Within r2SCAN, EuHo2S4 in Pnma is found to have an elastic constant (C11) of 87.1 GPa, an elastic constant (C12) of 35.6 GPa, an elastic constant (C13) of 36.6 GPa, an elastic constant (C22) of 137 GPa, an elastic constant (C23) of 45.6 GPa and an elastic constant (C33) of 128 GPa.

MgFe4P12O36 in P1 was studied in r²SCAN+U, where its elastic constant (C25) equals -0.4 GPa, its elastic constant (C34) equals -3.1 GPa, its elastic constant (C35) equals 6.2 GPa and its elastic constant (C45) equals -3.4 GPa.

BaAu2SnS4 in I222 was studied in r²SCAN+rVV10, where its elastic constant (C44) equals 6.1 GPa, its elastic constant (C55) equals 13.4 GPa and its elastic constant (C66) equals 18.2 GPa.

Within r2SCAN, Ba2Cu2F7 in P-1 is found to have an elastic constant (C11) of 43.0 GPa, an elastic constant (C12) of 38.4 GPa, an elastic constant (C13) of 28.0 GPa, an elastic constant (C22) of 87.1 GPa, an elastic constant (C23) of 36.2 GPa and an elastic constant (C33) of 61.1 GPa.

Within r2SCAN, Ag6HfF12 in R-3 is found to have an elastic constant (C11) of 70.6 GPa, an elastic constant (C12) of 51.2 GPa, an elastic constant (C13) of 53.4 GPa, an elastic constant (C33) of 87.0 GPa, an elastic constant (C44) of 8.6 GPa and an elastic constant (C14) of -0.4 GPa.

Within r2SCAN, Ag2O(SO4) in C2/m is found to have an elastic constant (C11) of 81.6 GPa, an elastic constant (C12) of 46.9 GPa, an elastic constant (C13) of 71.9 GPa, an elastic constant (C22) of 109 GPa, an elastic constant (C23) of 53.7 GPa and an elastic constant (C33) of 82.6 GPa.

NiV2O4(SeO3)2 in P-1 was studied in r²SCAN+U, where its elastic constant (C44) equals 52.3 GPa, its elastic constant (C55) equals 56.2 GPa, its elastic constant (C66) equals 43.3 GPa, its elastic constant (C14) equals -10.4 GPa, its elastic constant (C15) equals 11.7 GPa and its elastic constant (C16) equals 2.6 GPa.

Within r2SCAN, ScNb4C4 in I4/m is found to have an elastic constant (C16) of 29.2 GPa.

Within r²SCAN+rVV10, ZrTaTe4 in C2/m is found to have an elastic constant (C46) of -11.0 GPa.

SrCoRuO5 in C2/c was studied in r²SCAN+U (remark: elastically unstable), where its elastic constant (C44) equals -2.3 GPa, its elastic constant (C55) equals 74.4 GPa, its elastic constant (C66) equals 21.5 GPa, its elastic constant (C15) equals 54.4 GPa, its elastic constant (C25) equals 12.5 GPa and its elastic constant (C35) equals -8.5 GPa.

Within r²SCAN+rVV10, C24H16HgMn2N4S6Sb2 in P-1 is found to have an elastic constant (C45) of 4.2 GPa, an elastic constant (C46) of 0.0 GPa and an elastic constant (C56) of -1.1 GPa.

Within r2SCAN, Sr2Au6Zn3 in R-3c is found to have an elastic constant (C11) of 121 GPa, an elastic constant (C12) of 69.4 GPa, an elastic constant (C13) of 73.0 GPa, an elastic constant (C33) of 107 GPa, an elastic constant (C44) of 29.3 GPa and an elastic constant (C14) of -8.2 GPa.

Within r²SCAN+U, AgNiF4 in P2_1/c is found to have an elastic constant (C44) of 33.0 GPa, an elastic constant (C55) of 31.0 GPa, an elastic constant (C66) of 67.6 GPa, an elastic constant (C15) of 18.5 GPa, an elastic constant (C25) of -1.7 GPa and an elastic constant (C35) of 22.2 GPa.

Bi2TeO6 in P21/c was studied in r2SCAN, where its elastic constant (C11) equals 122 GPa, its elastic constant (C12) equals 11.8 GPa, its elastic constant (C13) equals 10.1 GPa, its elastic constant (C22) equals 39.0 GPa, its elastic constant (C23) equals 26.2 GPa and its elastic constant (C33) equals 43.4 GPa.

C7H6Br2N4Zn in P21/c was studied in r²SCAN+rVV10, where its elastic constant (C44) equals 4.8 GPa, its elastic constant (C55) equals 11.1 GPa, its elastic constant (C66) equals 5.0 GPa, its elastic constant (C15) equals -3.9 GPa, its elastic constant (C25) equals 2.2 GPa and its elastic constant (C35) equals -8.1 GPa.

CoRuO4 in P21/c was studied in r²SCAN+U, where its elastic constant (C46) equals -40.5 GPa.

C3H4FeO5 in Pc was studied in r²SCAN+U+rVV10, where its elastic constant (C44) equals 18.3 GPa, its elastic constant (C55) equals 6.2 GPa, its elastic constant (C66) equals 5.9 GPa, its elastic constant (C15) equals 3.3 GPa, its elastic constant (C25) equals -1.4 GPa and its elastic constant (C35) equals -2.4 GPa.

Within r2SCAN, Ta4NiP in P4/mcc is found to have an elastic constant (C11) of 401 GPa, an elastic constant (C12) of 168 GPa, an elastic constant (C13) of 139 GPa, an elastic constant (C33) of 420 GPa, an elastic constant (C44) of 120 GPa and an elastic constant (C66) of 124 GPa.

Within r2SCAN, Y2Ag2Zn3 in C2/m is found to have an elastic constant (C11) of 114 GPa, an elastic constant (C12) of 63.0 GPa, an elastic constant (C13) of 58.8 GPa, an elastic constant (C22) of 135 GPa, an elastic constant (C23) of 52.3 GPa and an elastic constant (C33) of 128 GPa.

ScCu in Pnma was studied in r2SCAN, where its elastic constant (C44) equals 36.6 GPa, its elastic constant (C55) equals 20.0 GPa and its elastic constant (C66) equals 48.4 GPa.

Within r²SCAN+rVV10, C10H6Ag2N10O6 in C2/c is found to have an elastic constant (C46) of 0.4 GPa.

Within r2SCAN, cubic KY3F10 is found to have an elastic constant (C11) of 152 GPa, an elastic constant (C12) of 65.1 GPa and an elastic constant (C44) of 47.9 GPa.

Within r²SCAN+rVV10, TaTe4I in P-1 is found to have an elastic constant (C44) of 8.8 GPa, an elastic constant (C55) of 14.6 GPa, an elastic constant (C66) of 13.2 GPa, an elastic constant (C14) of 0.1 GPa, an elastic constant (C15) of -0.5 GPa and an elastic constant (C16) of 0.7 GPa.

Within r2SCAN, La4Sn2P in C2/m is found to have an elastic constant (C46) of 6.1 GPa.

C16H14O6Zn in P2_1 was studied in r²SCAN+rVV10, where its elastic constant (C44) equals 7.0 GPa, its elastic constant (C55) equals 14.3 GPa, its elastic constant (C66) equals 12.3 GPa, its elastic constant (C15) equals -1.7 GPa, its elastic constant (C25) equals -3.9 GPa and its elastic constant (C35) equals 22.3 GPa.

Cu3TaTeSe2S in Cm was studied in r2SCAN, where its elastic constant (C46) equals 2.2 GPa.

Within r2SCAN, CaLa2Au8 in C2/m is found to have an elastic constant (C46) of 6.2 GPa.

Within r²SCAN+rVV10 and r²SCAN, silver(I) dicyanamide (AgC2N3) in P3_121 is found to have an elastic constant (C11) of 29.0 GPa, an elastic constant (C12) of 13.6 GPa, an elastic constant (C13) of 18.8 GPa, an elastic constant (C33) of 48.6 GPa, an elastic constant (C44) of 3.2 GPa and an elastic constant (C14) of -3.7 GPa.

C6H12CaO12S2 in P-1 was studied in r²SCAN+rVV10, where its elastic constant (C45) equals -1.4 GPa, its elastic constant (C46) equals 3.8 GPa and its elastic constant (C56) equals -1.1 GPa.

Within r²SCAN+U and HSE06, BaCrF5 in P2_12_12_1 is found to have an elastic constant (C44) of 25.9 GPa, an elastic constant (C55) of 24.0 GPa and an elastic constant (C66) of 38.1 GPa.

Within r2SCAN, Hf4V3Mn5 in Amm2 is found to have an elastic constant (C44) of 79.6 GPa, an elastic constant (C55) of 51.8 GPa and an elastic constant (C66) of 53.6 GPa.

Within r2SCAN, Co2Ni in C2/m is found to have an elastic constant (C44) of 70.5 GPa, an elastic constant (C55) of 120 GPa, an elastic constant (C66) of 78.8 GPa, an elastic constant (C15) of -29.0 GPa, an elastic constant (C25) of 16.9 GPa and an elastic constant (C35) of 0.4 GPa.